Calculated properties

InAl3P4 (space group P-43m)
functional: r2SCAN
mean Bader basin volume (In): 20.4 Å³
mean Bader basin volume (Al): 6.5 Å³
mean Bader basin volume (P): 33.5 Å³